crystal  space group  functional  result
ScMnFeGe  F-43m  DFT (r2SCAN)  unit cell volume (16 atoms) 233.0 Å³
In3Al3P5Sb  P3m1, No. 156  DFT-PBEsol  unit cell volume 288.8 Å³; number of atoms in the cell 12; volume per atom 24.07 Å³
CuNi3O4  C2/m, No. 12  r2SCAN+U  unit cell volume (Z = 2) 148.2 Å³
Cu2NF  P-4m2, No. 115  DFT-PBE  unit cell volume 48.46 Å³; number of atoms in the cell 4
ScIn3O6  P-3m1  DFT-PBE  unit cell volume 136.5 Å³; number of atoms in the cell 10
LaLuIr4B4N2  Cmmm  DFT-PBEsol  unit cell volume 294.3 Å³; number of formula units Z 2; volume per atom 12.26 Å³
TlHfSe2Cl  P21/m, No. 11  hybrid DFT (HSE06)  unit cell volume 297.0 Å³; number of atoms in the cell 10; volume per atom 29.70 Å³
AgFeO2  Pna21, No. 33  DFT (r2SCAN)  unit cell volume (16 atoms) 220.0 Å³; volume per atom 13.75 Å³
Ac4BiO4Br  C2/m, No. 12  r2SCANh  unit cell volume 497.2 Å³; number of formula units Z 2; volume per atom 24.86 Å³
Al  Im-3m  SevenNet-0 (machine-learned potential)  unit cell volume (2 atoms) 33.34 Å³
Na3Sr3Zn3BiAs2  Imm2, No. 44  PET-OMat-S (machine-learned potential)  unit cell volume (Z = 2) 653.3 Å³
Mg2SSe  P-4m2, No. 115  PET-OMat-S+D3(BJ) (machine-learned potential)  unit cell volume (4 atoms) 95.97 Å³